r2SCAN gives intermetallic Ti2Pt2InAl [P-6m2] a bulk modulus B_0 of 159 GPa.
r2SCAN gives η2-CuAl (at T = 300 K) (remark: metallic, and in good metals electrons carry most of the heat; the lattice part leaves out scattering by electrons, so may be too high) an electronic thermal conductivity from the Wiedemann–Franz law at room temperature of 150 W/mK, a phononic part of the thermal conductivity for heat flow along the crystallographic a axis of 4.4 W/mK, a lattice thermal conductivity along [010] of 5.7 W/mK and a κ_L along c of 4.4 W/mK.